Calculated properties

crystal	space group	theory	remark	result
BCSc6	P2/m, no. 10	r2SCAN	-	unit-cell volume (Z = 1) 165.2 Å³; volume per atom 20.65 Å³
Al3In2Zn	P4/mmm, no. 123	r2SCAN+SOC	-	cell volume V (6 atoms) 115.0 Å³
CSi7	Pmm2	GFN1-xTB (tight binding)	-	unit cell volume (Z = 1) 150.5 Å³; volume per atom 18.81 Å³
HfS3Te3TiZr	P1, no. 1	rVV10	-	unit cell volume 240.5 Å³; number of atoms in the cell 9
Cd6PtRh2	P-3m1, no. 164	PBEsol	-	conventional cell volume (9 atoms) 156.7 Å³
Ca2MoO5	C2	CHGNet 0.3.0 (machine-learned potential)	-	cell volume V (16 atoms) 250.0 Å³; volume per atom 15.62 Å³
Al3Ni2	P63/mmc, no. 194	PET-OMAD-S (machine-learned potential)	-	volume of the conventional unit cell 145.6 Å³; number of atoms in the cell 10; volume per atom 14.56 Å³
BaInMgPt2	F222, no. 22	PBEsol	-	unit cell volume (20 atoms) 456.5 Å³; volume per atom 22.83 Å³
FePt2V	Pmmn, no. 59	PBEsol	doubtful	unit-cell volume (8 atoms) 107.5 Å³; volume per atom 13.44 Å³
Cd2Cu4Ga5Na	P4/mbm, no. 127	r2SCAN	-	unit cell volume (24 atoms) 386.6 Å³; volume per atom 16.11 Å³
Ta3Mn2C	P4132	PBE	-	unit cell volume (24 atoms) 343.0 Å³
AlCu3O6	C2/m, no. 12	r2SCAN+U	-	cell volume 194.6 Å³; number of atoms in the cell 20
Co4MgIn3	P4/mmm	r2SCAN	-	cell volume 114.9 Å³; number of atoms in the cell 8
ZnMn2O3	P3m1	r2SCAN	-	conventional cell volume (Z = 2) 150.1 Å³
Ge5S2Se3	I4/mmm	LDA	-	cell volume V 404.2 Å³; number of formula units Z 2
CO5Zr6	P4/mmm, no. 123	TM	-	unit cell volume 154.5 Å³; number of formula units Z 1
YScAl2N4	Cmmm	PBE	-	cell volume V (Z = 2) 178.9 Å³
Al3O6Sc	R-3, no. 148	SevenNet-l3i5 (machine-learned potential)	-	unit-cell volume (hexagonal axes) 302.1 Å³; number of formula units Z 3
CNNb2	Pmm2, no. 25	SevenNet-l3i5 (machine-learned potential)	-	cell volume V 46.03 Å³; number of atoms in the cell 4
CoNb	P2/m, no. 10	r2SCAN	-	cell volume 83.27 Å³; number of formula units Z 3
MnTe	Cmcm, no. 63	PBEsol	-	unit cell volume (Z = 4) 165.7 Å³; volume per atom 20.71 Å³
AuSr2	I4/mmm, no. 139	PBEsol	-	unit cell volume 205.4 Å³; number of atoms in the cell 6; volume per atom 34.24 Å³
HgMgTe2	R3m, no. 160	r2SCAN+rVV10	-	unit-cell volume (hexagonal axes) 408.5 Å³; number of formula units Z 3; volume per atom 34.04 Å³
CuOTl	P4/nmm, no. 129	r2SCAN+rVV10	-	unit cell volume 109.3 Å³; number of formula units Z 2; volume per atom 18.21 Å³
Mg2Pd3Sc	P4/mmm, no. 123	PBEsol	-	unit-cell volume 97.40 Å³; number of formula units Z 1
D022 Pt3V	-	PBEsol	-	volume of the conventional unit cell (Z = 2) 115.1 Å³
Ag2Au2In	C2/m, no. 12	PBEsol	-	unit cell volume (10 atoms) 175.9 Å³
Na2O6SeSi	R3, no. 146	PBEsol	-	conventional cell volume (hexagonal axes) 319.6 Å³; number of formula units Z 3; volume per atom 10.65 Å³
Nb5Se3S	Cm	r2SCAN	-	volume of the conventional unit cell 332.3 Å³; number of formula units Z 2
inverse Heusler CoFe2Ga	-	PET-OMat-S (machine-learned potential)	-	unit cell volume 185.2 Å³; number of atoms in the cell 16
CoMnTi2	P4/mmm, no. 123	PET-OMat-S (machine-learned potential)	-	unit cell volume (4 atoms) 52.37 Å³; volume per atom 13.09 Å³
AsClMg2	R3m, no. 160	PET-OMat-S+D3(BJ) (machine-learned potential)	-	unit cell volume (hexagonal axes, 12 atoms) 303.8 Å³